DFT results

According to r2SCAN+rVV10, wurtzite ZnTe (P6_3mc) has a mean linear thermal expansion (1000 K) of 8.7 ppm/K and a mean linear thermal expansion (1300 K) of 8.7 ppm/K.